MgCaSrAsP in Cmc2₁
functional: r2SCAN+rVV10
elastic stiffness C11: 114 GPa
elastic stiffness C12: 35.4 GPa
elastic stiffness C13: 29.0 GPa
elastic stiffness C22: 89.8 GPa
elastic stiffness C23: 33.4 GPa
elastic stiffness C33: 54.9 GPa

barium antimonide (BaSb₃) in C2/m
functional: r2SCAN+rVV10
elastic stiffness C44: 15.1 GPa
elastic stiffness C55: 24.5 GPa
elastic stiffness C66: 27.1 GPa
elastic stiffness C15: 4.2 GPa
elastic stiffness C25: -2.1 GPa
elastic stiffness C35: 2.9 GPa

YNiC2 in Amm2
functional: r²SCAN
elastic stiffness C44: 140 GPa
elastic stiffness C55: 93.0 GPa
elastic stiffness C66: 85.2 GPa

barium scandium gallium sulfide (Ba₂ScGaS₅) in Cmc2₁
functional: r2SCAN+rVV10 and r2SCAN
elastic stiffness C44: 19.7 GPa
elastic stiffness C55: 41.1 GPa
elastic stiffness C66: 33.0 GPa

Pd₅ZnAl₄ intermetallic in P4/mmm
functional: r²SCAN
elastic stiffness C11: 202 GPa
elastic stiffness C12: 154 GPa
elastic stiffness C13: 152 GPa
elastic stiffness C33: 197 GPa
elastic stiffness C44: 90.1 GPa
elastic stiffness C66: 89.5 GPa

MgCrON in P4/mmm
functional: r²SCAN
elastic stiffness C11: 350 GPa
elastic stiffness C12: 131 GPa
elastic stiffness C13: 85.0 GPa
elastic stiffness C33: 538 GPa
elastic stiffness C44: 167 GPa
elastic stiffness C66: 147 GPa

cesium strontium bromide (Cs₆SrBr₈) in R3̄
functional: r2SCAN+rVV10
elastic stiffness C11: 27.8 GPa
elastic stiffness C12: 8.7 GPa
elastic stiffness C13: 8.9 GPa
elastic stiffness C33: 27.4 GPa
elastic stiffness C44: 1.7 GPa
elastic stiffness C14: -0.5 GPa

Mg₂Ag₃Zn₄ intermetallic in C2/m
functional: r²SCAN
elastic stiffness C44: 43.8 GPa
elastic stiffness C55: 27.3 GPa
elastic stiffness C66: 37.3 GPa
elastic stiffness C15: 24.8 GPa
elastic stiffness C25: 7.5 GPa
elastic stiffness C35: -28.6 GPa